{"formula": "In4Se3", "sg": "Pnnm", "case": "(010) surface, ending in InSe over In and Se, from the bulk band edges", "xc": "r²SCAN+rVV10", "conduction band minimum below the vacuum level [eV]": 4.4}
{"formula": "hexagonal Sr3SbBO3", "sg": "P6_3/mmc, hexagonal", "xc": "r2SCAN meta-GGA", "Sb-site Vzz [×10²¹ V/m²]": -1.56, "η of the EFG at Sb": 0.00, "absolute value of the nuclear quadrupole coupling constant of antimony [MHz]": 20.4, "Sb NQR frequency ν_NQR (highest line) [MHz]": 6.13, "B-site Vzz [×10²¹ V/m²]": 2.75, "η of the EFG at B": 0.00}